monoclinic Li₂Si₂O₅·10H₂O (Cc) by r2SCAN+rVV10 -> crystallographic density D_x 1.51 g/cm^3, formation energy with respect to competing phases 26 meV/atom, atomization energy per atom 4.08 eV per atom
tetragonal Be₂AgGaSe₄ (I4̄2m) by HSE06 -> crystallographic density D_x 5.111 g/cm^3, mean nearest-neighbour distance 2.333 Å, cell parameter a 5.497 Å, c 11.00 Å, ⟨d_NN⟩ (Ag site, 4-fold coordination) 2.577 Å
Ta2S5 (C2/m) by r²SCAN -> crystallographic density D_x 5.47 g/cm^3, formation energy with respect to competing phases 5 meV/atom, atomization energy per atom 5.43 eV per atom
tetragonal Co₂Ni₇Si₃ (P4/mmm) by r²SCAN -> crystallographic density D_x 8.11 g/cm^3, formation energy with respect to competing phases 30 meV/atom, atomization energy per atom 5.05 eV per atom, DOS at the Fermi level 0.30 per eV per atom
rhombohedral Lu₄ZrSn₃O₁₄ (R3̄m) by HSE06 -> crystallographic density D_x 8.226 g/cm^3, mean nearest-neighbour distance 2.098 Å, cell parameter a 7.302 Å, c 17.98 Å, ⟨d_NN⟩ (Zr site, 6-fold coordination) 2.074 Å
rhombohedral CdAlBiTe (R3m) by r²SCAN -> crystallographic density D_x 5.89 g/cm^3, formation energy with respect to competing phases 2 meV/atom, atomization energy per atom 2.59 eV per atom
monoclinic Fe₂Nb₅VSe₂₀ (Pm) by r2SCAN+rVV10 -> crystallographic density D_x 6.00 g/cm^3, formation energy with respect to competing phases 14 meV/atom, atomization energy per atom 4.39 eV per atom, DOS at the Fermi level 0.31 per eV per atom
cubic MgNi₃B (Pm3̄m) by r²SCAN -> crystallographic density D_x 6.26 g/cm^3
tetragonal CaMg₄In₂ (P4₂/mnm) by r²SCAN (remark: elastically unstable) -> crystallographic density D_x 3.46 g/cm^3
InSbTe3 (P21/m) by r2SCAN+rVV10 -> crystallographic density D_x 6.39 g/cm^3, formation energy with respect to competing phases 13 meV/atom, atomization energy per atom 2.85 eV per atom, DOS at the Fermi level 0.04 per eV per atom
triclinic Sc₂SnO₅ (P1̄) by r2SCAN+rVV10 -> crystallographic density D_x 5.18 g/cm^3, formation energy with respect to competing phases 41 meV/atom, atomization energy per atom 6.41 eV per atom
orthorhombic BiZn₂Mn₂GaTe₄ (Imm2) by r2SCAN+rVV10 -> crystallographic density D_x 5.71 g/cm^3, formation energy with respect to competing phases 59 meV/atom, atomization energy per atom 2.98 eV per atom
orthorhombic FeCo₁₄Ga (Cmmm) by r²SCAN -> crystallographic density D_x 8.84 g/cm^3, atomization energy per atom 4.65 eV per atom, DOS at the Fermi level 0.77 per eV per atom
non-crystalline Si₂₃.₈Y₁₅.₈O₃₈.₇N₂₁.₇ by a learned potential -> dens. 3.841 g/cm^3, atomic number density 77.142 atoms/nm³, mean cationic coordination number 5.041
tetragonal CuIn₂SbSe₂ (I4̄m2) by r²SCAN -> crystallographic density D_x 5.671 g/cm^3, mean nearest-neighbour distance 2.585 Å, cell parameter a 4.353 Å, c 17.70 Å, ⟨d_NN⟩ (Sb site, 4-fold coordination) 2.779 Å
non-crystalline Si₂₀Sr₁₁.₈Zr₇.₄O₄₉.₃N₁₁.₆ by r2SCAN+rVV10 (remark: a learned potential made the glass) -> mass density ρ_m 3.76 g/cm^3